compound	space group	case	functional	remark	result
PtAg3	P-6m2	-	r2SCAN	-	real dielectric function ε1(633 nm) -12; imaginary dielectric function ε2(633 nm) 8.5
trigonal RbIrPoO6	P312, no. 149	-	r²SCAN shifted to the HSE06 gap	-	ordinary refractive index at 589 nm 1.99; real part of the refractive index for E ∥ c at 589 nm 2.71
triclinic CuGaCOCl4	P-1, no. 2	conduction-band electrons	HSE06 + SOC	-	Seebeck coefficient α for a doping density of 1e+18/cm³ at 900 K -736 μV K⁻¹; Seebeck coefficient α for a doping density of 1e+19/cm³ at 900 K -538 μV K⁻¹; Seebeck coefficient α for a doping density of 1e+20/cm³ at 900 K -340 μV K⁻¹; Seebeck coefficient α for a doping density of 1e+21/cm³ at 900 K -147 μV K⁻¹
Pb2O3	R-3	F on O's site, in equilibrium with the phases into which the crystal would decompose	r²SCAN+rVV10 with HSE06 band edges	further charges may be stable	ΔHf (EF = E_VBM + Eg/2) 0.67 eV